DFT results

## rhombohedral InGeTe₃ (space group R-3, No. 148)
r2SCAN+rVV10 results
elastic shear modulus: 15 GPa
Young's modulus of elasticity: 38 GPa

## hexagonal SrYPt₂As₂ (space group P6₃/mmc, No. 194)
r²SCAN results
elastic shear modulus: 38.4 GPa
Young's modulus of elasticity: 102 GPa
lateral contraction ratio ν: 0.32
volumetric mass density: 9.01 g/cm³
B: 89.0 GPa
universal elastic anisotropy (AU): 0.47